Simulation summary

DFT-r2SCAN run on InGa2NAs2 [Imm2] finished: lattice constant a = 3.811 Å, lattice constant b = 3.896 Å, lattice constant c = 16.20 Å, density = 5.774 g/cm³, mean distance to the nearest neighbour = 2.284 Å
DFT-r2SCAN run on CaPb2UO6 [P21/c], (10-1) surface, ending in O over O finished: tensile surface stress averaged over directions = 0.2 N/m
r²SCAN+U+rVV10 shifted to the HSE06 gap run on RbZnCrCl6 [P312, #149] finished: onset of direct absorption at 1 per μm = 4.20 eV, computed onset above band gap = 0.04 eV, onset of direct absorption at 10 per μm = 4.32 eV, direct absorption at 589 nm = 0.00 per μm, efficiency of an ideal solar cell 0.5 μm thick by direct absorption = 0.0 %
DFT-HSE06 run on Ba3SnTeS4 [Cmcm] finished: computed least direct gap = 2.79 eV, computed band gap with spin-orbit coupling = 2.60 eV, computed least direct gap with spin-orbit coupling = 2.64 eV
DFT-r2SCAN run on silver zinc tin sulfide [I-4, #82] finished: band edge's slope at 300 K (valence edge at a fixed lattice) = -0.04 meV/K, band edge's zero point shift (valence edge at a fixed lattice) = 31 meV, band edge's shift at 300 K (valence edge at a fixed lattice) = 9 meV
r²SCAN+rVV10 with HSE06 band edges run on MgHg3Se4 [P-43m, #215], Se_i center (remark: further charges may be stable) finished: unpaired electrons (charge +4) = 0.00, unpaired electrons (charge +2) = 0.00, unpaired electrons (charge +1) = 1, unpaired electrons (charge 0) = 0.00
DFT-r2SCAN run on Mn2AlCr3S8 [R-3m] finished: net magnetic moment = 0.00 μB/atom
DFT-r2SCAN run on Ba3Ir [P63/mcm] (remark: with spin-orbit coupling) finished: energy above competing phases = 40 meV/atom